## Ti$_{5}$Te$_{4}$ deposited on 3C-SiC(110)
r2SCAN meta-GGA results
interfacial energy σ: 1.73 J/m^2

## LaOs$_{2}$ deposited on ZnO(10-10)
r2SCAN meta-GGA results
interfacial energy σ: -3.17 J/m^2

## RhGa on GaAs(110)
r2SCAN meta-GGA results
interfacial energy σ: 1.04 J/m^2

## RhSi on BP(001)
r2SCAN meta-GGA results
interfacial energy σ: 1.33 J/m^2

## V2C on AlAs(110)
r2SCAN meta-GGA results
interfacial energy σ: 1.78 J/m^2

## PdBi$_{2}$ deposited on β-Ga$_{2}$O$_{3}$(100)
r2SCAN meta-GGA results
interfacial energy σ: 0.96 J/m^2

## Pt$_{3}$Pb deposited on diamond(001)
r2SCAN meta-GGA results
interfacial energy σ: 3.55 J/m^2

## Ti$_{3}$SiC$_{2}$ deposited on Ge(111)
r2SCAN meta-GGA results
interfacial energy σ: -0.90 J/m^2

## TiB2 on diamond(111)
r2SCAN meta-GGA results
interfacial energy σ: 3.95 J/m^2

## Sm deposited on InAlP$_{2}$(110)
r2SCAN meta-GGA results
interfacial energy σ: -2.54 J/m^2

## TaAl3 on In2AsP(001)
r2SCAN meta-GGA results
interfacial energy σ: 0.68 J/m^2

## RuB$_{2}$ deposited on Ge(110)
r2SCAN meta-GGA results
interfacial energy σ: 1.20 J/m^2

## ZrNi2Si2 on InP(001)
r2SCAN meta-GGA results
interfacial energy σ: 0.19 J/m^2

## Pb deposited on CdZnTe$_{2}$(001)
r2SCAN meta-GGA results
interfacial energy σ: 0.28 J/m^2

## InBi deposited on β-Ga$_{2}$O$_{3}$(001)
r2SCAN meta-GGA results
interfacial energy σ: 1.06 J/m^2

## TiGe$_{2}$ deposited on BAs(110)
r2SCAN meta-GGA results
interfacial energy σ: 0.942 J/m^2

## MgPd on 4H-SiC(0001)
r2SCAN meta-GGA results
interfacial energy σ: 1.83 J/m^2

## Ta$_{2}$Ni deposited on Si(111)
r2SCAN meta-GGA results
interfacial energy σ: 0.17 J/m^2

## Ga deposited on AlN(000-1)
r2SCAN meta-GGA results
interfacial energy σ: 1.63 J/m^2

## TiRu deposited on O-terminated diamond(001)
r2SCAN meta-GGA results
interfacial energy σ: -4.08 J/m^2

## TiIr deposited on β-Ga$_{2}$O$_{3}$(010)
r2SCAN meta-GGA results
interfacial energy σ: -1.32 J/m^2

## BeCu deposited on diamond(001)
r2SCAN meta-GGA results
interfacial energy σ: 3.55 J/m^2

## Ca$_{2}$In deposited on 4H-SiC(0001)
r2SCAN meta-GGA results
interfacial energy σ: 1.35 J/m^2

## Hf deposited on diamond(001)
r2SCAN meta-GGA results
interfacial energy σ: 1.80 J/m^2